Task: estimate the r2SCAN+rVV10 result for La4AsP2N (space group Cmcm).
Answer: nearest neighbours (La–N) 2.30 Å, nearest neighbours (La–P) 2.92 Å and nearest neighbours (La–As) 3.25 Å

Task: estimate the r²SCAN result for CsBePO4 (space group Pnma).
Answer: nearest neighbours (P–O) 1.52 Å, nearest neighbours (Be–O) 1.61 Å and nearest neighbours (Cs–O) 3.14 Å